[r²SCAN+U] schafarzikite-type MnSb2O4: √⟨u²⟩ per Cartesian component for Mn at 298 K = 0.107 angstrom, √⟨u²⟩ per Cartesian component for Sb at 298 K = 0.112 angstrom, √⟨u²⟩ per Cartesian component for O at 298 K = 0.128 angstrom
[r²SCAN] Ba6Pt2Ag [R3]: electronic density of states N(E_F) with SO coupling = 0.83 per eV per atom
[r²SCAN+rVV10] PbGa2Te4 [I422, no. 97], (100) surface: surface formation energy = 0.28 J m⁻²
[r²SCAN] IrPt [R-3m]: near-Fermi-level density of states (DOS, window half-width ≈ 0.2 eV) = 1.217 states/eV per atom, mean Fermi velocity ⟨v_F⟩ = 4.681 10⁵ m/s